First-principles data

formula & symmetry & theory & result \\
\hline
CuO & Fm-3m & r2SCAN+D3(BJ) & unit cell volume (Z = 4) 72.45 Å³ \\
calcite-type iron(III) borate & - & r2SCAN+U & volume of the conventional unit cell (hexagonal axes, Z = 6) 270.3 Å³; volume per atom 9.010 Å³ \\
ordered Hf$_{0.25}$Zr$_{0.75}$N & P-6m2, #187 & PET-OMAD-S (machine-learned potential) & volume of the conventional unit cell 93.06 Å³; number of atoms in the cell 8 \\
chalcopyrite MgSiP2 & I-42d & r2SCAN+rVV10 & cell volume V (Z = 4) 331.7 Å³; volume per atom 20.73 Å³ \\